orthorhombic La5Ir2Pt (space group Cmcm), Ir-193 Mossbauer data by r2SCAN => iridium isomer shift referenced to metallic iridium 3.68 mm/s